PBE run on BaFe₂O₄ in C2, no. 5 finished: volume of the conventional unit cell = 457.2 Å³, number of formula units Z = 4, volume per atom = 16.33 Å³
SevenNet-0 (machine-learned potential) run on MgYTl in P6̄2m, no. 189 finished: volume of the conventional unit cell (Z = 3) = 232.7 Å³, volume per atom = 25.85 Å³
PBEsol run on TiTa6Nb2 in P-3m1 finished: volume of the conventional unit cell = 157.2 Å³, number of formula units Z = 1
r2SCAN run on NaLiSr₄Co₁₆Al₁₂Si₄ in P4mm, no. 99 finished: volume of the conventional unit cell = 603.1 Å³, number of atoms in the cell = 38
r2SCAN+rVV10 run on Ba₂ZrSnO₆ in Fm3̄m, no. 225 finished: volume of the conventional unit cell = 574.1 Å³, number of formula units Z = 4
PBEsol run on In₂Al₂P₃Sb in Cm, no. 8 finished: volume of the conventional unit cell = 393.8 Å³, number of formula units Z = 2
PET-OMAD-S (machine-learned potential) run on Al₃Ge in Pm3̄m, no. 221 finished: volume of the conventional unit cell = 66.10 Å³, number of atoms in the cell = 4
r2SCAN-L run on CrF₃ in R3̄c, no. 167 finished: volume of the conventional unit cell (hexagonal axes) = 283.4 Å³, number of atoms in the cell = 24
PET-OMat-S (machine-learned potential) run on Ge in Im-3m finished: volume of the conventional unit cell (2 atoms) = 39.15 Å³, volume per atom = 19.57 Å³
HSE06 run on LiCu₂SbS₄ in I4̄2m, no. 121 finished: volume of the conventional unit cell (Z = 2) = 325.9 Å³, volume per atom = 20.37 Å³
HISS run on PdCuAsSe in P4/nmm finished: volume of the conventional unit cell = 176.2 Å³, number of atoms in the cell = 8
HSE06 run on Ba₂HgAsSb in P2₁/m, no. 11 finished: volume of the conventional unit cell = 372.1 Å³, number of atoms in the cell = 10